r2SCAN with HSE06 band edges predicts that interstitial H in Mg2OSe (space group Pmmn) has a (+1/-1) defect level above the top of the valence band of 2.17 eV and a (+1/-1) defect level below the bottom of the conduction band of 1.40 eV. MS0 predicts that HfTaNb2C4 (space group Cmmm, #65) has a mean atomic volume of 11.4 Å³/atom. r2SCAN+rVV10 gives C18H12F4MnN2O6 (space group P-1, #2) a magnetic polarization J of 0.14 T. DFT (r2SCAN) gives Mg2Be3(PO4)3(OH)·6H2O (space group P63) an elastic stiffness constant C11 of 121 GPa, an elastic stiffness constant C12 of 42.8 GPa, an elastic stiffness constant C13 of 22.9 GPa, an elastic stiffness constant C33 of 129 GPa and an elastic stiffness constant C44 of 33.2 GPa. DFT (r2SCAN) gives η′-Cu6Sn5 (at 300 K) a cubic anharmonicity of the forces at classical thermal amplitudes as a percentage of the harmonic term of 24, a % of heat-carrying phonon scattering from 4ph processes of 9 and a percentage of lattice thermal conductivity from wave-like tunnelling of 22. r2SCAN+rVV10 gives Na3Fe(NH3)(CN)5·7H2O (space group P-1, #2) a conduction-band effective mass of 6.90 mₑ. DFT (r2SCAN) gives Ti2PdPtCu2Ga2 (space group P-4m2, #115) a Pd NQCC (absolute value) of 3.73 MHz, a maximum palladium nuclear quadrupole resonance (NQR) frequency of 1.12 MHz, a gallium electric field gradient (Vzz) of -0.31 ×10²¹ V/m², an asymmetry parameter of the electric field gradient at Ga of 0.80, a Ga NQCC (absolute value) of 1.29 MHz and a maximum gallium nuclear quadrupole resonance (NQR) frequency of 0.712 MHz. hybrid DFT (HSE06) gives Ag12Ga3Sn (space group P4/mmm) a formation enthalpy of -0.01 eV atom⁻¹. DFT (r2SCAN) gives TaMnRuPt (space group Pmmm, #47) a DOS at EF of 0.52 per eV per atom. DFT (LDA) predicts that a sheet of InGa2TeSe2 (space group Cm) (1 layer) (remark: doubtful) has a CBM depth below vacuum of 4.23 eV. DFT-PBEsol gives YNi4Ga (space group Cmmm, #65) a lowest optical phonon frequency at Γ (imaginary shown as negative) of 110.2 1/cm, an EPC constant λ of 0.165 and an electron mean free path at 300 K of 11.94 nm. DFT (r2SCAN) gives YMg14Ga (space group Amm2) a mean atomic volume of 22.7 Å³/atom. DFT (r2SCAN) gives Sc5Co4Ru (space group P4/mmm, #123) a compression modulus of 107 GPa. PBEsol+DMFT gives Ti6Ga2C (111) (space group Fm-3m, #225) (4.7 Å film) a largest long-lived d-shell local moment in the paramagnetic state of 0.383 μB, a max. instantaneous d moment of 1.653 μB and a quasiparticle mass enhancement 1/Z of 1.305. r2SCAN+U predicts that MgCr2Sb2(PO4)4 (space group P-1) has a compression modulus of 58 GPa. DFT (r2SCAN) gives Au2Bi (space group I4/mmm, #139) a bismuth electric field gradient (Vzz) of 9.22 ×10²¹ V/m², an asymmetry parameter of the electric field gradient at Bi of 0.00, a Bi NQCC (absolute value) of 94.1 MHz and a maximum bismuth nuclear quadrupole resonance (NQR) frequency of 15.7 MHz. DFT (r2SCAN) gives Fe2Ni9As (space group P4/mmm, #123) (at 7.5 GPa) a mean atomic volume of 10.6 Å³/atom. DFT (r2SCAN) gives La4RuAu (space group C2/c, #15) a total spin magnetic moment with spin-orbit coupling of 0.23 μB per formula unit. DFT (r2SCAN) predicts that TiNbCu (space group P4/nmm, #129) has a ratio of absorption cross-section to particle volume for a small sphere suspended in water at wavelengths of 400 to 700 nm of 13 μm²/μm³ and a ratio of absorption cross-section to particle volume for a small sphere suspended in water at wavelengths of 700 to 1350 nm of 3.8 μm²/μm³. DFT (r2SCAN) predicts that TiV47Ga15BC16 (space group P1, #1) has a mean atomic volume of 11.9 Å³/atom. DFT (r2SCAN) gives Hf3Pd4As4 (space group Pm, #6) a number of 5d electrons per hafnium atom in filled states of 3.0, a barycentre of the filled part of the Hf 5d band referenced to the Fermi energy of -3.27 eV, a number of 4d electrons per palladium atom in filled states of 9.2, a barycentre of the filled part of the Pd 4d band referenced to the Fermi energy of -3.78 eV, a number of 4s electrons per arsenic atom in filled states of 1.5 and a barycentre of the filled part of the As 4s band referenced to the Fermi energy of -12.12 eV. DFT (r2SCAN) gives GaAl2(PO4)3 (space group C2, #5) a slope of Eg versus pressure of 76.8 meV/GPa, a calculated dE_g/d ln V of -2.77 eV, a calculated aV (lowest direct gap) of -2.98 eV and a modulus of hydrostatic compression of 36.0 GPa. DFT (r2SCAN) gives Pd3Te4 (space group Fd-3m, #227) a ΔSC of 0.059 meV, a London penetration length of 65 nm, a superconducting coherence length of 1100 nm, an electronic heat capacity coefficient renormalised by electron-phonon coupling of 14 mJ/(K² mol of formula units), a sum of the spin-up and spin-down DOS at the Fermi energy of 0.60 per eV per atom and a ħω_p of 3.6 eV. DFT (r2SCAN) gives Fr3CsAt4 (space group Im-3m, #229) a formation enthalpy of -1.78 eV atom⁻¹.